crystal	space group	case	functional	remark	result
RhBO3	R-3c	-	DFT (PBE)	-	ρ 5.81 g cm⁻³; energy relative to competing phases 19 meV per atom; cohesive energy (E_coh) 5.79 eV per atom
Sc3Cu4Ge4 (scandium copper germanide)	Immm	(121) slab	r2SCAN meta-GGA	on (121), nearest to Cu and Sc	r²SCAN barrier height ΔE‡ for dissociating adsorbed NH3 1.23 eV; ETS(NH3 dissociation, r²SCAN) -0.02 eV